Calculated properties

At the r2SCAN+rVV10 level, FrPrTe₂ (R3̄m) shows an energy of formation of -1.6 eV per atom. At the r2SCAN+U level, Ca₂NiRuO₆ (C2/m) shows an energy of formation of -2.1 eV per atom.